Simulation summary

At the r2SCAN meta-GGA level, Y4Rh3Cu (P4/mmm) shows a bulk modulus of 104 GPa.
According to PBE0, Ga on Si's site next to Ge on Si's site in alpha-quartz SiO2 (P3221) has a binding energy (positive if they attract) (Ga_Si(0) + Ge_Si(0) → Ga_Si–Ge_Si(0)) of 0.05 eV.
According to r2SCAN meta-GGA, Ir6MgTa5 (Immm) has a resistivity times mean free path along worst axis of 103 ×10⁻¹⁶ Ω m².
According to r2SCAN meta-GGA, amorphous La0.8Mg0.2O1.4/Ga2AsSb (remark: a learned potential made the glass; this method failed its lab check) has an insulator density of 5.582 g/cm³ and an insulator's optical permittivity of 3.969.
At the r2SCAN meta-GGA level, N2SeZr2 (P-3m1) shows a bulk over shear modulus of 1.90, a longitudinal sound speed of 6.57 km/s, a transverse sound speed of 3.65 km/s, a mean sound speed of 4.07 km/s, a Debye temperature of 487 K and a minimum lattice thermal conductivity of 1.2 W/(m K).
At the HSE06 hybrid DFT level, Na4Mg(SCN)6 (P-31c) shows a calculated least direct gap of 5.46 eV and a calculated band gap with spin-orbit coupling of 5.40 eV.
According to r2SCAN+rVV10 with HSE06 band edges, the point defect Al_Zn in P2Sr2Zn (Ibam) has a transition level above valence band (+1/0) of 1.37 eV and a transition level below conduction band (+1/0) of 0.03 eV.
According to r2SCAN with HSE06 band edges, Co on La's site in hexagonal La2O3 (P-3m1) has a unpaired electrons (charge -2) of 2, a unpaired electrons (charge -3) of 1 and a unpaired electrons (charge -4) of 0.00.
At the r2SCAN meta-GGA level, Fe2La2O5S2 (C2/m) shows a mean spins with what they induce (Fe) of 5 μB.
At the r2SCAN meta-GGA level, B24K3Lu (Amm2) shows a states at the Fermi level of 0.090 per eV per atom.
According to r2SCAN meta-GGA, P2SeY3 (I4/mmm) has an interband ε2 (3 eV) of 7.2 and an interband ε2 (5 eV) of 8.5.
According to HSE06+BSE, CH3PbNO (Pnma) has a binding energy of the lowest direct exciton of 0.845 eV, an energy of the lowest bright exciton of 3.985 eV and a refractive index at 589 nm with excitons of 1.962.
At the r2SCAN meta-GGA level, Al12Mg2Ni7 (P-6) shows a states at the Fermi level per eV per atom of its element (Ni 3d) of 0.39 and a states at the Fermi level per eV per atom of its element (Al 3p) of 0.21.
At the r2SCAN meta-GGA level, InN2Sc (Pmn2_1) shows a calculated band gap of 1.87 eV.
According to r2SCAN meta-GGA, LaCu2Zn9 (I41/amd) has an electrons per atom (filled shells, Zn 3d) of 10 and a band centre from the Fermi level (filled shells, Zn 3d) of -7.52 eV.
According to strained cells' stresses (r2SCAN+rVV10), GaKSb4 (Pnma) (temperature: 600, bands: hse06, carriers: holes, doping: 19) has a longitudinal modulus, as AMSET was given it of 51 GPa.
According to r2SCAN meta-GGA, Zr8Zn (I4/mmm) has a states at the Fermi level of 1.07 per eV per atom.
At the r2SCAN+SOC level, n-type carriers in BiSe3Si (R-3) (remark: The undoped crystal's own electrons and holes change the coefficient by 10 μV/K or more up to 10¹⁸ per cm³ at 600 K and up to 10¹⁹ at 900 K, and the second set's often at heavier doping and lower temperature too. Those values hang on the gap, and on giving electrons and holes the same relaxation time. r2SCAN usually makes a gap too narrow. HSE06 gives these bands a gap of 0.72 eV) shows a Seebeck coefficient at 900 K (doping 1e+18 per cm³) of -169 μV/K, a Seebeck coefficient at 900 K (doping 1e+19 per cm³) of -327 μV/K, a Seebeck coefficient at 900 K (doping 1e+20 per cm³) of -188 μV/K and a Seebeck coefficient at 900 K (doping 1e+21 per cm³) of -90 μV/K.
According to DFT (PBEsol), FeMnNi3Pt (Pmmm) (1 + 1 superlattice) has a volume of 11.8 Å³/atom.
According to r2SCAN meta-GGA, Li2Se4SnZr (P2/m) has a sunlight absorbed by an opaque piece of 67 %, a daylight through a 10 nm film of 63 %, a width of hyperbolic range of 0.00 eV and a mean interband ε2 from 800 to 2500 nm of 2.8.
According to r2SCAN meta-GGA, InPt6Sc12 (Im-3) has a net magnetic moment of 0.07 μB/atom.
At the HSE06+BSE level, yttrium niobate (P2/c) shows a binding energy of the lowest direct exciton of 1.068 eV, an energy of the lowest bright exciton of 4.789 eV and a refractive index at 589 nm with excitons of 2.229.
According to HSE06+SOC, free holes in As4GeSe8 (F-43m) has a Seebeck coefficient at 300 K (doping 1e+18 per cm³) of 571 μV/K, a Seebeck coefficient at 300 K (doping 1e+19 per cm³) of 375 μV/K, a Seebeck coefficient at 300 K (doping 1e+20 per cm³) of 196 μV/K and a Seebeck coefficient at 300 K (doping 1e+21 per cm³) of 55 μV/K.
According to r2SCAN+U, Ca6Mn7O24Sr2Ti (P1) has an electron density of states mass of 0.69 m_e, an effective density of conduction states at 300 K of 1.4e+19 per cm³, a distance to the next conduction band of its spin of 0.31 eV, a distance to the conduction bottom of the other spin of 0.43 eV, a hole mass of 4.0 m_e and a hole density of states mass of 4.2 m_e.